DFT results

Q: What does r²SCAN give for neutral platinum on the aluminum site in tetragonal AlPt<sub>6</sub>Mg (P4/mmm) (32-atom cell, from the pure elements)?
A: The formation energy is 3.30 eV.

Task: estimate the PBEsol result for a neutral native hafnium interstitial in orthorhombic Bi<sub>2</sub>Pd<sub>4</sub>Hf<sub>3</sub>Sb<sub>2</sub> (Fmm2) (33-atom cell, from the pure elements).
Answer: formation energy 0.58 eV

Q: What does PBEsol give for the neutral calcium vacancy in rhombohedral Al<sub>2</sub>Au<sub>4</sub>ScCa (R-3m) (32-atom cell, from the pure elements)?
A: The formation energy is 2.39 eV.

Q: What does r²SCAN give for a neutral O vacancy in Li2Ta4O11 (R-3c) (site 12c at 0 0 0.09, O-rich)?
A: The formation energy is 5.00 eV.

Task: estimate the LDA result for neutral tellurium on the mercury site (next to 2 Se and 2 Te) in monoclinic Zn<sub>4</sub>Hg<sub>2</sub>SeTe<sub>5</sub> (Cm) (36-atom cell, from the pure elements).
Answer: formation energy 1.76 eV

Q: What does r²SCAN+D4 give for neutral zinc on the selenium site (site 2 of 3) in triclinic ordered ZnS<sub>0.5</sub>Se<sub>0.5</sub> (P1) (36-atom cell, from the pure elements) (remark: doubtful: it includes the strain energy of another functional's geometry)?
A: The formation energy is 4.85 eV.

Task: estimate the r²SCAN result for the neutral oxygen vacancy in cubic Hf<sub>3</sub>Ga<sub>2</sub>Be<sub>3</sub>O<sub>12</sub> (Ia-3d) (O-rich).
Answer: formation energy 6.07 eV

Task: estimate the r²SCAN+rVV10 result for a neutral As vacancy in BaAgAs (P63/mmc) (As-rich) (remark: ends as Ag on As's site beside a vacancy of Ag).
Answer: formation energy 2.96 eV

Q: What does PBEsol give for the neutral strontium vacancy (5-fold site) in hexagonal SnIn<sub>5</sub>Sr<sub>3</sub>Ba<sub>2</sub> (P-6m2) (33-atom cell, from the pure elements)?
A: The formation energy is 2.01 eV.

Q: What does optB88-vdW give for a neutral interstitial oxygen atom in tetragonal ZnPt<sub>2</sub>ScSr (I-4m2) (25-atom cell, from the pure elements) (remark: doubtful: it includes the strain energy of another functional's geometry)?
A: The formation energy is -3.44 eV.

Q: What does HSE06 give for a neutral interstitial boron atom in triclinic AlAg<sub>7</sub> (P-1) (24-atom cell, Ag-rich) (remark: doubtful: it includes the strain energy of another functional's geometry)?
A: The formation energy is 2.43 eV.

Q: What does r²SCAN+SOC give for the neutral copper vacancy in cubic AlCuIrTi (F-43m) (32-atom cell, from the pure elements)?
A: The formation energy is 0.30 eV.

Q: What does LDA give for the neutral tellurium vacancy in monoclinic Zn<sub>2</sub>Mg<sub>2</sub>Se<sub>3</sub>Te (Cm) (32-atom cell, from the pure elements) (remark: doubtful: it includes the strain energy of another functional's geometry)?
A: The formation energy is 3.34 eV.

Q: What does optB88-vdW give for a neutral Te vacancy (next to 3 Bi) in Ge2Bi2STe4 (R3m) (36-atom cell, from the pure elements) (remark: doubtful: it includes the strain energy of another functional's geometry)?
A: The formation energy is 1.14 eV.

Task: estimate the r²SCAN result for neutral scandium on the aluminum site (8-fold site) in tetragonal Al<sub>3</sub>MoSc<sub>4</sub> (I4/mmm) (32-atom cell, from the pure elements).
Answer: formation energy 1.78 eV

Q: What does WC give for a neutral native tin interstitial in tetragonal SnY<sub>5</sub>Te<sub>4</sub> (I4/m) (30-atom cell, from the pure elements) (remark: doubtful: it includes the strain energy of another functional's geometry)?
A: The formation energy is 2.94 eV.

Q: What does PET-OMat-S (machine-learned potential) give for neutral arsenic on the phosphorus site (site 1 of 2) in rhombohedral Ga<sub>3</sub>In<sub>4</sub>P<sub>2</sub>As<sub>5</sub> (R3m) (42-atom cell, from the pure elements)?
A: The formation energy is -0.10 eV.

Q: What does r²SCAN give for the neutral silver vacancy in tetragonal Zn<sub>12</sub>Ag<sub>3</sub>Ti (P4/mmm) (site 1b at 0 0 0.5, Ag-rich)?
A: The formation energy is 0.11 eV.

Q: What does r²SCAN give for the neutral rhodium vacancy in tetragonal RhIr<sub>2</sub>Cr (P4/mmm) (32-atom cell, from the pure elements)?
A: The formation energy is 2.78 eV.

Q: What does PBEsol give for a neutral Si vacancy (site 2 of 3) in La2MnIr3Si4 (P-4m2) (30-atom cell, from the pure elements)?
A: The formation energy is 2.58 eV.

Task: estimate the LAK result for the neutral sulfur vacancy (site 2 of 2) in monoclinic Pb<sub>7</sub>S<sub>3</sub>Se<sub>4</sub> (C2/m) (28-atom cell, from the pure elements) (remark: doubtful: it includes the strain energy of another functional's geometry).
Answer: formation energy 2.48 eV

Task: estimate the r²SCAN result for a neutral Al-on-Ti antisite in TiW2Mo4Al (R-3m) (32-atom cell, from the pure elements).
Answer: formation energy 0.65 eV

Task: estimate the HSE06 result for the neutral copper vacancy in tetragonal MoCu<sub>2</sub>Se<sub>4</sub> (I-42m) (35-atom cell, from the pure elements) (remark: doubtful: it includes the strain energy of another functional's geometry).
Answer: formation energy 1.84 eV

Q: What does PET-MAD-S 1.6 (machine-learned potential) give for the neutral gold vacancy (site 2 of 3) in orthorhombic AlAu<sub>5</sub>Pd<sub>6</sub> (Immm) (24-atom cell, from the pure elements) (remark: doubtful: it relaxed to a cell whose proportions differ from the given one's by over 8%)?
A: The formation energy is 1.49 eV.